| Formula | Symmetry | Theory | Result |
|---|---|---|---|
| AlB2Ir5Sc2 | P4/mbm | r2SCAN | unit cell volume 265.0 Å³; number of formula units Z 2 |
| Cd8SeSTe6 | Pm | r2SCAN | unit cell volume (16 atoms) 530.0 Å³ |